S1 Se1 Zr1 in P2$_1$/m / DFT-HSE06 / calculated band gap: 1.29 eV [lab value: S1 Se1 Zr1 (P-3m1): band gap = 1.46 eV (single crystal, n-type, approximate)]
O1 S6 Sn2 Sr2 Zn1 in P$\bar{4}$2$_1$m, on the r2SCAN structure / G₀W₀@r2SCAN / calculated least direct gap: 3.82 eV [lab value: band gap = 3.52 eV (tetragonal)]
Ba3 N2 O1 Zn1 in P4/mmm, carbon at the oxygen position (C$_{\mathrm{O}}$) / r2SCAN with HSE06 band edges (remark: further charges may be stable) / zero phonon line (electron capture at charge 0): 0.70 eV / relaxation energy (electron capture at charge 0): 0.48 eV / mean phonon energy (electron capture at charge 0): 29 meV / lower bound on the Huang Rhys factor (electron capture at charge 0): 16.8 / classical barrier to nonradiative capture (electron capture at charge 0): 0.03 eV
double perovskite LiBa$_2$OsO$_6$ / DFT-r2SCAN / interband ε2 (3 eV): 8.0 / interband ε2 (5 eV): 0.52
Pt7 Ta6 in R$\bar{3}$m / DFT (LDA) (remark: doubtful: it includes the strain energy of another functional's geometry) / energy of formation: -0.44 eV per atom
cotunnite-type MnF2 in Pnma / r2SCAN+U / rms displacement along one axis at 298 K (Mn): 0.093 Å / rms displacement along one axis at 298 K (F): 0.109 Å
Ag2 Ge1 O4 Sr1 in I222 / r2SCAN + SOC / valence spin splitting: 0.00 meV / conduction spin splitting: 0.00 meV
pyrochlore lanthanum hafnium oxide, lanthanum self-interstitial (La$_{\mathrm{i}}$), in the growth that favours it most / r2SCAN with HSE06 band edges (remark: further charges may be stable) / formation energy with Fermi level at valence band top (charge +3): -8.13 eV / formation energy with Fermi level at valence band top (charge +2): -3.51 eV